Computed values

Mg2RhSi2 (space group C2/m) by r2SCAN meta-GGA → compression modulus 102 GPa